Calculated properties

* DyAu₈In (#83): GGA-PBE conventional cell volume 192.2 Å³, number of atoms in the cell 10
* CaCu₄In (#216): r²SCAN volume of the unit cell (Z = 4) 371.0 Å³, volume per atom 15.46 Å³
* L12 FePd₃ (#221): HSE cell volume 57.96 Å³, number of formula units Z 1
* Ta₅Sn₂Si (#140): r²SCAN+rVV10 conventional cell volume (32 atoms) 566.4 Å³
* VPd₅Te (#123): GGA-PBEsol unit cell volume 114.8 Å³, number of formula units Z 1
* HgInSbSe (#160): DFT-LDA unit-cell volume (hexagonal axes) 368.5 Å³, number of atoms in the cell 12
* Mg2PtPd (P4/mmm): MACE-MPA-0 (machine-learned potential) (remark: doubtful: it relaxed to a cell whose proportions differ from the given one's by over 8%) conventional cell volume (Z = 1) 63.74 Å³
* Ba₂TiSiP₄ (#5): r²SCAN cell volume (Z = 2) 429.4 Å³, volume per atom 26.84 Å³
* Zr₆GeBi₂ (#189): GGA-PBEsol cell volume V (Z = 1) 198.2 Å³
* Y₂Ni₃SnGe₄ (#115): MACE-MPA-0 (machine-learned potential) unit-cell volume 176.5 Å³, number of formula units Z 1, volume per atom 17.65 Å³
* LiFe₆Si₂Ge₂ (#160): GGA-PBEsol unit cell volume (hexagonal axes, 33 atoms) 394.3 Å³, volume per atom 11.95 Å³
* LaYO₃ (#148): HSE cell volume V (hexagonal axes, Z = 6) 478.2 Å³
* V₃C₂As (#194): r²SCAN unit cell volume (12 atoms) 129.8 Å³
* Sc3Au (Pnma): r²SCAN volume of the unit cell 351.5 Å³, number of atoms in the cell 16
* BaTlAs (#156): PET-OMat-S (machine-learned potential) volume of the unit cell 104.9 Å³, number of formula units Z 1, volume per atom 34.96 Å³
* AlNb2 (P63/mmc): MACE-MPA-0 (machine-learned potential) unit cell volume 102.7 Å³, number of formula units Z 2